DFT results

rVV10 gives Ge2GaSbSe5 in R3m a unit cell volume (hexagonal axes, Z = 3) of 686.6 Å³.